Calculated properties

formula	symmetry	method	remark	result
ErV6Sn6	P6/mmm	r²SCAN	4f levels left out	convex hull distance ΔE_hull 0.0 meV/atom; DOS at EF 0.30 per eV per atom; unrenormalized Sommerfeld coefficient γ0 9.2 mJ/(mol K²); calculated density 8.26 g cm⁻³; formation energy per atom including spin-orbit coupling -0.256 eV atom⁻¹
monoclinic LaY9Si8	P2_1	r²SCAN	-	convex hull distance ΔE_hull 11 meV/atom; cohesive energy 5.19 eV atom⁻¹; DOS at EF 0.69 per eV per atom; unrenormalized Sommerfeld coefficient γ0 29.2 mJ/(mol K²); calculated density 4.51 g cm⁻³
orthorhombic YZr3N4	Cmmm	r²SCAN	-	convex hull distance ΔE_hull 22 meV/atom; cohesive energy 6.98 eV atom⁻¹; DOS at EF 0.29 per eV per atom; unrenormalized Sommerfeld coefficient γ0 5.36 mJ/(mol K²); calculated density 6.91 g cm⁻³
orthorhombic Mg2IrB6	Pbam	r²SCAN	-	convex hull distance ΔE_hull 0.0 meV/atom; cohesive energy 5.62 eV atom⁻¹; DOS at EF 0.04 per eV per atom; unrenormalized Sommerfeld coefficient γ0 0.90 mJ/(mol K²); calculated density 6.02 g cm⁻³; formation energy per atom including spin-orbit coupling -0.317 eV atom⁻¹